PET-MAD-S 1.6 (machine-learned potential) predicts that naquite (iron monosilicide) has a volume of the unit cell of 85.70 Å³ and a number of formula units Z of 4.
DFT (r2SCAN) gives rhombohedral bismuth in R-3m a cell volume V (hexagonal axes, 6 atoms) of 220.2 Å³ and a volume per atom of 36.69 Å³.
DFT (r2SCAN) predicts that K2Li4SbAs in Pmm2 has a cell volume of 203.6 Å³ and a number of formula units Z of 1.
SCAN+rVV10 predicts that Nb2Te in P4/nmm has a unit-cell volume (6 atoms) of 128.4 Å³ and a volume per atom of 21.39 Å³.
N12 gives SnZn2HgS4 in P-42m a unit cell volume (8 atoms) of 190.1 Å³.
r2SCAN+rVV10 gives Sb2TeSe2 in P21/m a unit-cell volume of 304.0 Å³ and a number of atoms in the cell of 10.
SevenNet-l3i5 (machine-learned potential) predicts that MgY2HfO6 in R3 has a cell volume (hexagonal axes) of 391.8 Å³ and a number of atoms in the cell of 30.
r2SCAN+SOC predicts that Nb4W3Al in Pmmm has a unit cell volume of 134.8 Å³ and a number of atoms in the cell of 8.
r2SCAN+rVV10 predicts that Rb5TeCl3 in R3m has a volume of the conventional unit cell (hexagonal axes) of 1003 Å³ and a number of formula units Z of 3.
DFT (r2SCAN) predicts that HfTi3Co2Au2 in Cm has a unit cell volume of 506.3 Å³, a number of atoms in the cell of 32 and a volume per atom of 15.82 Å³.
DFT-PBEsol predicts that Ta5Ge in Cmmm has a volume of the conventional unit cell (Z = 2) of 206.1 Å³.
DFT (r2SCAN) gives rock-salt ZrS in Fm-3m a cell volume of 142.6 Å³ and a number of formula units Z of 4.
DFT-PBEsol gives AlSn3Cu2 in Fmm2 a cell volume (24 atoms) of 451.1 Å³.
DFT (r2SCAN) predicts that Ta2NbOs2 in I4/mmm has a cell volume V of 164.6 Å³ and a number of formula units Z of 2.
DFT (r2SCAN) predicts that BaRhAl2 in Cmcm has a unit cell volume of 382.6 Å³, a number of atoms in the cell of 16 and a volume per atom of 23.91 Å³.
r2SCAN+SOC gives Pt2Cd in P-3m1 a unit cell volume of 48.93 Å³, a number of atoms in the cell of 3 and a volume per atom of 16.31 Å³.
DFT (r2SCAN) predicts that LaAuAl in Pnma has a volume of the unit cell (Z = 4) of 277.8 Å³.
DFT-PBEsol gives YSc4Al2N7 in Cm a conventional cell volume of 306.1 Å³, a number of formula units Z of 2 and a volume per atom of 10.93 Å³.
Stillinger-Weber (force field) gives Hg2Cd6S7Se in P3m1 a volume of the conventional unit cell of 404.1 Å³, a number of atoms in the cell of 16 and a volume per atom of 25.25 Å³.
DFT (r2SCAN) gives BiIn3Te2 in I4/mmm a volume of the conventional unit cell (12 atoms) of 364.8 Å³ and a volume per atom of 30.40 Å³.
hybrid DFT (HSE06) gives Ruddlesden-Popper Ba2ZrO4 in I4/mmm a cell volume (Z = 2) of 235.3 Å³ and a volume per atom of 16.81 Å³.
DFT-PBEsol predicts that SrMg6In4 in P-6m2 has a cell volume V (Z = 1) of 274.3 Å³.
hybrid DFT (HSE06) gives TiIrGe in P-6m2 a unit cell volume (Z = 1) of 44.39 Å³ and a volume per atom of 14.80 Å³.
PET-OMat-S (machine-learned potential) gives Na5Cl3Br2 in Immm a volume of the conventional unit cell of 497.7 Å³ and a number of formula units Z of 2.